## tetragonal ordered AlAs₀.₅P₀.₅ (P4̄m2)
DFT-r2SCAN results
shear modulus μ: 48.2 GPa
elastic modulus: 121 GPa
Poisson's ratio (μ): 0.26
calculated density: 3.06 g/cc
bulk modulus: 82.9 GPa
elastic anisotropy index Aᵁ: 0.52

## Cs4BrCl3 (Pm-3m)
r²SCAN+rVV10 results
shear modulus μ: 6.1 GPa
elastic modulus: 16.1 GPa
Poisson's ratio (μ): 0.33
calculated density: 3.46 g/cc
bulk modulus: 15.4 GPa
elastic anisotropy index Aᵁ: 6.4

## antiperovskite Nd3InN (Pm-3m)
DFT-r2SCAN results
shear modulus μ: 57 GPa
elastic modulus: 138 GPa

## orthorhombic B₃CoLaO₇ (Cmme)
r²SCAN+U results
shear modulus μ: 116 GPa
elastic modulus: 292 GPa
Poisson's ratio (μ): 0.26
calculated density: 5.13 g/cc
bulk modulus: 203 GPa
elastic anisotropy index Aᵁ: 0.19

## tetragonal ordered IrIn₀.₅Ga₀.₅ (P4/mmm)
DFT-r2SCAN results
shear modulus μ: 81.5 GPa
elastic modulus: 217 GPa
Poisson's ratio (μ): 0.33
calculated density: 15.4 g/cc
bulk modulus: 218 GPa
elastic anisotropy index Aᵁ: 0.29

## triclinic B₁₅BeFe₈ (P1)
DFT-r2SCAN results
shear modulus μ: 228 GPa
elastic modulus: 551 GPa

## monoclinic AsGeS₂Sc₄ (P2/m)
DFT-r2SCAN results
shear modulus μ: 62.9 GPa
elastic modulus: 153 GPa
Poisson's ratio (μ): 0.22
calculated density: 4.20 g/cc
bulk modulus: 91.4 GPa
elastic anisotropy index Aᵁ: 0.29

## tetragonal AlSb₂Zr₅ (I4/mcm)
DFT-r2SCAN results
shear modulus μ: 62.5 GPa
elastic modulus: 159 GPa
Poisson's ratio (μ): 0.27
calculated density: 6.99 g/cc
bulk modulus: 116 GPa
elastic anisotropy index Aᵁ: 0.29

## CaAg3O(PO4)3 (P21/m)
DFT-r2SCAN results
shear modulus μ: 24.1 GPa
elastic modulus: 65.3 GPa
Poisson's ratio (μ): 0.35
calculated density: 4.32 g/cc
bulk modulus: 63.0 GPa
elastic anisotropy index Aᵁ: 1.9

## rock-salt NdSe (Fm3̄m)
r²SCAN+rVV10 results
shear modulus μ: 33.2 GPa
elastic modulus: 87.7 GPa
Poisson's ratio (μ): 0.32
calculated density: 7.06 g/cc
bulk modulus: 82.6 GPa
elastic anisotropy index Aᵁ: 6.3

## Ni3Ir2Ga3 (Cmmm)
DFT-r2SCAN results
shear modulus μ: 91.3 GPa
elastic modulus: 240 GPa
Poisson's ratio (μ): 0.31
calculated density: 12.6 g/cc
bulk modulus: 216 GPa
elastic anisotropy index Aᵁ: 0.27

## cubic Ge₁₂Pd₄Sr (Im3̄)
DFT-r2SCAN results
shear modulus μ: 9.3 GPa
elastic modulus: 27.0 GPa
Poisson's ratio (μ): 0.45
calculated density: 7.03 g/cc
bulk modulus: 97.5 GPa
elastic anisotropy index Aᵁ: 3.4

## cubic AgAl₁₂Sc₄ (Im3̄m)
DFT-r2SCAN results
shear modulus μ: 56.9 GPa
elastic modulus: 141 GPa
Poisson's ratio (μ): 0.24
calculated density: 3.40 g/cc
bulk modulus: 91.5 GPa
elastic anisotropy index Aᵁ: 0.00

## monoclinic AuF₈Pd₂ (C2/m)
DFT-r2SCAN results
shear modulus μ: 15.9 GPa
elastic modulus: 42.3 GPa
Poisson's ratio (μ): 0.33
calculated density: 5.93 g/cc
bulk modulus: 37.8 GPa
elastic anisotropy index Aᵁ: 4.2

## FeSO3 (R-3)
r²SCAN+U results
shear modulus μ: 30.4 GPa
elastic modulus: 80.5 GPa
Poisson's ratio (μ): 0.32
calculated density: 3.67 g/cc
bulk modulus: 76.5 GPa
elastic anisotropy index Aᵁ: 0.61

## orthorhombic In₅Pt₃Sr₂ (Cmc2₁)
DFT-r2SCAN results
shear modulus μ: 26.7 GPa
elastic modulus: 71.8 GPa
Poisson's ratio (μ): 0.35
calculated density: 9.60 g/cc
bulk modulus: 76.6 GPa
elastic anisotropy index Aᵁ: 0.26

## Ca2Te3O8 (C2/c)
DFT-r2SCAN results
shear modulus μ: 20 GPa
elastic modulus: 48 GPa

## monoclinic Li₂MnNiO₈P₂ (P2₁/m)
r²SCAN+U results
shear modulus μ: 55 GPa
elastic modulus: 140 GPa

## CsKAgPO4 (Pnma)
DFT-r2SCAN results
shear modulus μ: 13 GPa
elastic modulus: 34 GPa

## tetragonal PS₃Sc₄ (I4/mmm)
DFT-r2SCAN results
shear modulus μ: 65.8 GPa
elastic modulus: 163 GPa
Poisson's ratio (μ): 0.24
calculated density: 3.54 g/cc
bulk modulus: 104 GPa
elastic anisotropy index Aᵁ: 0.75

## tetragonal AlIrNiTa (I4̄m2)
DFT-r2SCAN results
shear modulus μ: 86.8 GPa
elastic modulus: 232 GPa
Poisson's ratio (μ): 0.34
calculated density: 13.4 g/cc
bulk modulus: 234 GPa
elastic anisotropy index Aᵁ: 0.55

## triclinic BiCaO₆SrY (P1̄)
DFT-r2SCAN results
shear modulus μ: 68.5 GPa
elastic modulus: 175 GPa
Poisson's ratio (μ): 0.28
calculated density: 6.04 g/cc
bulk modulus: 131 GPa
elastic anisotropy index Aᵁ: 0.11

## Ag3GaAl4 (R-3m)
DFT-r2SCAN results
shear modulus μ: 26 GPa
elastic modulus: 71 GPa

## triclinic C₁₄H₂₆Cu₂N₄O₁₀ (P1̄)
r²SCAN+rVV10 results
shear modulus μ: 10.6 GPa
elastic modulus: 27.6 GPa
Poisson's ratio (μ): 0.30
calculated density: 1.82 g/cc
bulk modulus: 17.9 GPa
elastic anisotropy index Aᵁ: 4.3